Simulation summary

With r2SCAN, we obtain for Li2O4SrTi (P3121, no. 152) an average QTAIM charge of Li of 0.89 e, an average QTAIM charge of Sr of 1.61 e, an average QTAIM charge of Ti of 2.18 e and an average QTAIM charge of O of -1.39 e.
Calculations on AgPt2Y (I4/mmm, no. 139) with r2SCAN yield an average QTAIM charge of Y of 1.80 e, an average QTAIM charge of Pt of -0.87 e and an average QTAIM charge of Ag of -0.05 e.
Calculations on Ba2CuO2Br (R-3m) with r2SCAN+rVV10 yield an average QTAIM charge of Ba of 1.52 e, an average QTAIM charge of Cu of 0.42 e, an average QTAIM charge of O of -1.33 e and an average QTAIM charge of Br of -0.80 e.
With r2SCAN+rVV10, we obtain for Mg(NH3)2Br2 (Pnma) an average QTAIM charge of Mg of 1.73 e, an average QTAIM charge of N of -1.27 e, an average QTAIM charge of H of 0.41 e and an average QTAIM charge of Br of -0.83 e.
With r2SCAN, we obtain for Ag12Sn3Zn (P4/mmm, no. 123) an average QTAIM charge of Ag of -0.09 e, an average QTAIM charge of Zn of 0.33 e and an average QTAIM charge of Sn of 0.26 e.
With r2SCAN, we obtain for Ga2Ge3Sr2 (Cmcm, no. 63) an average QTAIM charge of Sr of 1.35 e, an average QTAIM charge of Ga of -0.10 e and an average QTAIM charge of Ge of -0.84 e.
Calculations on Fr2CO3·3H2O (P2/c, no. 13) with r2SCAN yield an average QTAIM charge of Fr of 0.92 e, an average QTAIM charge of H of 0.62 e, an average QTAIM charge of C of 2.31 e and an average QTAIM charge of O of -1.31 e.
Calculations on CrPSeS3 (C2/m) with r2SCAN+rVV10 yield an average QTAIM charge of Cr of 1.34 e, an average QTAIM charge of P of 1.29 e, an average QTAIM charge of Se of -0.37 e and an average QTAIM charge of S of -0.75 e.
With r2SCAN, we obtain for AlCuNi6 (P4/mmm, no. 123) an average QTAIM charge of Ni of -0.35 e, an average QTAIM charge of Cu of 0.04 e and an average QTAIM charge of Al of 2.08 e.
Calculations on Au4BaSr3 (Im-3m, no. 229) with r2SCAN yield an average QTAIM charge of Ba of 1.20 e, an average QTAIM charge of Sr of 1.37 e and an average QTAIM charge of Au of -1.32 e.
Calculations on Ag6Al2Mg3 (P-1, no. 2) with r2SCAN yield an average QTAIM charge of Mg of 1.54 e, an average QTAIM charge of Ag of -0.94 e and an average QTAIM charge of Al of 0.51 e.
With r2SCAN, we obtain for Hf2MnNi9 (P4/mmm) an average QTAIM charge of Hf of 1.59 e, an average QTAIM charge of Mn of 0.70 e and an average QTAIM charge of Ni of -0.43 e.
Calculations on AlCuHfNi (F-43m, no. 216) with r2SCAN yield an average QTAIM charge of Hf of 1.51 e, an average QTAIM charge of Ni of -1.52 e, an average QTAIM charge of Cu of -1.10 e and an average QTAIM charge of Al of 1.12 e.
With r2SCAN, we obtain for Mo2S4V (C2/m, no. 12) an average QTAIM charge of V of 1.33 e, an average QTAIM charge of Mo of 1.23 e and an average QTAIM charge of S of -0.95 e.
With r2SCAN, we obtain for Ni3RuSi4 (Pm) an average QTAIM charge of Ni of -0.42 e, an average QTAIM charge of Ru of -0.86 e and an average QTAIM charge of Si of 0.53 e.
Calculations on Ta2WGe6 (C222) with r2SCAN yield an average QTAIM charge of Ta of 1.04 e, an average QTAIM charge of W of 0.40 e and an average QTAIM charge of Ge of -0.41 e.
Calculations on Au4Bi3Sn2 (C2/m, no. 12) with r2SCAN+rVV10 yield an average QTAIM charge of Au of -0.69 e, an average QTAIM charge of Sn of 0.69 e and an average QTAIM charge of Bi of 0.46 e.
Calculations on PbCdAs2O7 (P-1) with r2SCAN yield an average QTAIM charge of Pb of 1.54 e, an average QTAIM charge of Cd of 1.41 e, an average QTAIM charge of As of 2.80 e and an average QTAIM charge of O of -1.22 e.
With r2SCAN, we obtain for K3LuSb2O6 (P-3m1) an average QTAIM charge of K of 0.83 e, an average QTAIM charge of Lu of 2.25 e, an average QTAIM charge of Sb of 1.73 e and an average QTAIM charge of O of -1.37 e.
With r2SCAN, we obtain for B2FeSc (Pnma, no. 62) an average QTAIM charge of Sc of 1.57 e, an average QTAIM charge of Fe of 0.02 e and an average QTAIM charge of B of -0.80 e.
With r2SCAN+rVV10, we obtain for O3SnTi (I4/m, no. 87) an average QTAIM charge of Ti of 2.29 e, an average QTAIM charge of Sn of 1.45 e and an average QTAIM charge of O of -1.25 e.
Calculations on Sc10Ga3As3 (P-62m) with r2SCAN yield an average QTAIM charge of Sc of 1.34 e, an average QTAIM charge of Ga of -2.28 e and an average QTAIM charge of As of -2.05 e.
With r2SCAN, we obtain for TiMnGa2 (P4/mmm) an average QTAIM charge of Ti of 1.14 e, an average QTAIM charge of Mn of 0.10 e and an average QTAIM charge of Ga of -0.62 e.
With r2SCAN, we obtain for pyrite-type MgSe2 (Pa-3, no. 205) an average QTAIM charge of Mg of 1.67 e and an average QTAIM charge of Se of -0.83 e.